With HSE06, we obtain for In4GaP4Sb (space group Imm2) (at 1.5 GPa) a longest Sb–X distance (X = first-shell neighbor) of 2.736 Å and a volumetric change of -2.159 %.